At the PBEsol level, O4 Si1 Sn1 in No. 20 shows a unit cell volume of 389.8 Å³, a number of formula units Z of 4 and a volume per atom of 16.24 Å³.
At the HSE06 level, the Sc-Ti-Cu-Ga compound ScTiCuGa in No. 99 shows a unit cell volume (Z = 1) of 65.86 Å³ and a volume per atom of 16.46 Å³.
At the r2SCAN level, O2 P2 Sr5 in No. 65 shows a unit cell volume of 445.3 Å³ and a number of formula units Z of 2.
At the rVV10 level, C12H12Cl4CuN2 in No. 2 shows a unit-cell volume of 351.6 Å³ and a number of formula units Z of 1.
According to PBEsol, B1 P1 Zr2 in No. 63 has a unit-cell volume of 255.8 Å³ and a number of formula units Z of 4.
At the r2SCAN level, ScCu4In in F-43m shows a cell volume (Z = 4) of 345.1 Å³.
According to HSE06, Ba3 Bi2 Na3 P1 in No. 189 has a unit-cell volume of 309.9 Å³, a number of formula units Z of 1 and a volume per atom of 34.43 Å³.
According to PBE+D3(BJ), vanadium platinum telluride (VPtTe4) in No. 12 has a cell volume V of 294.5 Å³ and a number of formula units Z of 2.
According to optPBE-vdW, the Sc-Pd-Ni compound ScPdNi4 in No. 216 has a unit cell volume of 314.1 Å³ and a number of atoms in the cell of 24.
According to vdW-DF-cx, Bi1 Br1 F2 in No. 59 has a volume of the conventional unit cell (8 atoms) of 170.7 Å³.
At the r2SCAN level, K1 Li1 Nb1 O6 Sb1 in No. 146 shows a unit cell volume (hexagonal axes, Z = 3) of 358.8 Å³.
According to WC, silver fluoride (AgF) in No. 194 has a unit-cell volume (Z = 2) of 54.47 Å³.
According to PBEsol, MnSi in Pm-3m has a unit cell volume (2 atoms) of 21.19 Å³ and a volume per atom of 10.60 Å³.
According to PBEsol, MoRuSi2 in Pmm2 has a volume of the conventional unit cell of 54.97 Å³ and a number of formula units Z of 1.
According to HSE12s+SOC, BaSrZnAs2 in Cmc21 has a unit cell volume of 580.9 Å³ and a number of atoms in the cell of 20.
At the PET-OMat-S (machine-learned potential) level, barium tin sulfide (BaSnS2) in No. 14 shows a conventional cell volume of 496.0 Å³, a number of atoms in the cell of 16 and a volume per atom of 31.00 Å³.
At the PBEsol level, lead mercury telluride (Pb7HgTe8) in No. 47 shows a cell volume of 522.5 Å³, a number of formula units Z of 1 and a volume per atom of 32.66 Å³.
According to r2SCAN, B1 Ba1 Bi1 O4 in No. 11 has a volume of the unit cell (Z = 2) of 209.0 Å³.
According to GFN1-xTB (tight binding), Al1 As2 Ga2 P1 in No. 119 has a conventional cell volume of 272.0 Å³ and a number of formula units Z of 2.
According to HSE06, titanium nitride (Ti4N5) in No. 87 has a cell volume V of 180.3 Å³ and a number of formula units Z of 2.
At the HSE06 level, magnesium cadmium mercury sulfide (MgCdHg2S4) in No. 8 shows a unit cell volume of 399.7 Å³, a number of formula units Z of 2 and a volume per atom of 24.98 Å³.
At the PBEsol level, the Ba-Pt compound Ba2Pt3 in No. 64 shows a unit cell volume of 486.7 Å³ and a number of formula units Z of 4.
At the rev-vdW-DF2 level, hafnium bismuth hydride (HfBiH) in No. 129 shows a conventional cell volume (6 atoms) of 110.6 Å³.
According to r2SCAN, Sc3Zn3N in Fd-3m has a volume of the conventional unit cell of 1726 Å³, a number of formula units Z of 16 and a volume per atom of 15.41 Å³.